Computed values

r2SCAN+rVV10 gives C22H24O6S2 in P-1, no. 2 an electron density-of-states effective mass of 5.9 m_e, a N_c at 300 K of 3.6e+20 per cm³, an energy of the next conduction band above the lowest one of 0.06 eV, a m_h of 4.5 m_e, a m*_DOS,h of 5.4 m_e and an effective valence band density of states (300 K) of 3.2e+20 per cm³.

r²SCAN predicts that Bi4 Ir1 Pd2 in C2/m, no. 12 has a perceptual lightness L* of 83, an a* of 1, a b* (CIELAB color) of 5 and a chroma in the CIE L*a*b* colour space of 5.

r²SCAN predicts that Nb1 Sb1 Sc1 in I4/mmm, no. 139 has a plasma energy of 3.48 eV, a v_F,rms of 4.12 ×10⁵ m/s, a ρ_0 × λ of 17.8 ×10⁻¹⁶ Ω m², a ħω_p,min of 3.28 eV, a maximum plasma frequency of 3.57 eV and a ρλ product along the best axis of 17.6 ×10⁻¹⁶ Ω m².

r²SCAN predicts that K1 Nb1 Nd2 O6 in C2/m, no. 12 (temp. 300 K) has a phonon frequency below which 50% of the heat is carried of 55 cm-1 and a phonon frequency below which 90% of the heat is carried of 160 cm-1.